tetragonal Nb2IrCu (P4/mmm) by MS2 -> cell volume V (4 atoms) 60.83 Å³
tetragonal Mg2ZrRh4In (P4/mmm) by DFT-PBEsol -> unit-cell volume (Z = 1) 124.7 Å³, volume per atom 15.58 Å³
monoclinic Ta3O6N (Cm) by r²SCAN+rVV10 -> unit-cell volume (Z = 6) 820.2 Å³
orthorhombic Rb2MgH4 (Pnma) by DFT (r2SCAN) -> unit cell volume 572.3 Å³, number of formula units Z 4
trigonal CaZn5S4Te2 (P3m1) by PET-MAD-S 1.6 (machine-learned potential) -> unit cell volume 287.1 Å³, number of atoms in the cell 12
zinc-blende SiGe (F-43m) by DFT (r2SCAN) -> unit cell volume 170.5 Å³, number of formula units Z 4
orthorhombic C8H10 (Pbca) by rVV10 (remark: doubtful: two programs disagree under rVV10) -> unit cell volume 649.5 Å³, number of atoms in the cell 72
CaSc8Pt10 (I4/m) by DFT (r2SCAN) -> cell volume V 719.0 Å³, number of atoms in the cell 38, volume per atom 18.92 Å³
tetragonal RhNi4Cu4 (I4/mmm) by DFT-PBEsol -> conventional cell volume (Z = 2) 200.6 Å³
monoclinic TiGeSi (C2/c) by PET-OMat-S (machine-learned potential) -> unit cell volume 181.9 Å³, number of atoms in the cell 12, volume per atom 15.16 Å³
tetragonal HfTi3Zn4 (I4/mmm) by hybrid DFT (HSE06) -> unit cell volume 258.8 Å³, number of formula units Z 2
Sn2Ge3S2Te3 (Cm) by DFT (r2SCAN) -> unit-cell volume 546.8 Å³, number of atoms in the cell 20, volume per atom 27.34 Å³